DFT results

compound; space group; functional; result
orthorhombic LiGaTe₂; #33; r2SCAN+rVV10; "volume of the conventional unit cell 473.3 Å³; number of atoms in the cell 16"
monoclinic Pb₆SeTe₅; #10; r2SCAN; "cell volume (Z = 1) 407.5 Å³; volume per atom 33.96 Å³"